Simulation summary

| Formula | Space group | System | Method | (S²σ/τ)_max at T = 300 K [×10¹⁰ W/(m K² s)] | (S²σ/τ)_max at T = 600 K [×10¹⁰ W/(m K² s)] | (S²σ/τ)_max at T = 900 K [×10¹⁰ W/(m K² s)] |
|---|---|---|---|---|---|---|
| Sr3SiO5 | I4/mcm, #140 | conduction electrons | r²SCAN + spin-orbit coupling | 9.8 | 29 | 45 |